First-principles data

Q: What does DD-r2SCANH give for Nb substituting for Si (site 2 of 2) in Y2Si2O7 (P21/m) (1 in 8)?
A: The calculated gap between filled and empty levels is 4.225 eV, the net spin moment of the cell is 1 μB and the largest spin moment on one atom is 0.389 μB.

Task: estimate the DFT-HSE06 result for Cl substituting for Se (site 1 of 2) in Hg2Zn2SeTe3 (Pm) (1 in 4).
Answer: calculated gap between filled and empty levels 0.000 eV

Task: estimate the B3PW91 result for V_Ga (q = 0) in LiGaI4 (I-4, tetragonal) (48-atom simulation cell).
Answer: calculated gap between filled and empty levels 1.645 eV, net spin moment of the cell 1 μB and largest spin moment on one atom 0.359 μB

Q: What does sX-LDA give for Sb_Bi in In2PBi (I-42d, tetragonal) (1 in every 8 substituted) (remark: doubtful: the k-points may have missed a band edge, or a crossing of bands)?
A: The calculated gap between filled and empty levels is 0.059 eV.

Task: estimate the DFT (LDA) result for Se_Sb (site 2 of 3) in Ga6P2AsSb3 (P3m1, trigonal) (1 in every 9 substituted).
Answer: calculated gap between filled and empty levels 0.000 eV

Q: What does DFT-PBEsol give for As substituting for Te in Ag2TeI4 (I4/m) (1 in 4)?
A: The calculated gap between filled and empty levels is 0.584 eV.

Task: estimate the DFT-HSE06 result for Ni substituting for Cd in chalcopyrite CdSiAs2 (I-42d) (1 in 8).
Answer: calculated gap between filled and empty levels 0.000 eV, net spin moment of the cell 1.999 μB and largest spin moment on one atom 1.149 μB

Task: estimate the DFT-HSE06 result for In5GaNAs5 (P1, triclinic).
Answer: calculated gap between filled and empty levels 0.104 eV

Task: estimate the TASK result for Au_Sn in Sr2SnO4 (P42/ncm, tetragonal) (1 in every 4 substituted).
Answer: calculated gap between filled and empty levels 0.103 eV

Q: What does GAM give for Ba2ZnSn (Fm-3m)?
A: The calculated gap between filled and empty levels is 0.000 eV.

Q: What does DFT-HSE06 give for Sb_Ge in GeSi4 (I41/a, tetragonal) (1 in every 8 substituted)?
A: The calculated gap between filled and empty levels is 0.000 eV.

Q: What does DFT-HSE06 give for V_Sb (q = 0) (site 2 of 3) in In2PSb (Pm, monoclinic) (24-atom simulation cell)?
A: The calculated gap between filled and empty levels is 0.000 eV.

Task: estimate the mTASK result for a neutral Pd interstitial in Cs2IrPdO6 (P-3m1) (30-atom cell) (remark: not the ground state).
Answer: calculated gap between filled and empty levels 0.150 eV

Q: What does r2SCAN+SOC give for Cd2Hg2STe3 (Pmm2)?
A: The calculated gap between filled and empty levels is 0.000 eV.

Q: What does DFT-HSE06 give for PbSnSeTe (P2/m, monoclinic)?
A: The calculated gap between filled and empty levels is 0.066 eV.

Q: What does DFT-HSE06 give for a neutral In vacancy (site 4 of 4) in In6P2As3Sb (Pmm2) (24-atom cell)?
A: The calculated gap between filled and empty levels is 0.000 eV.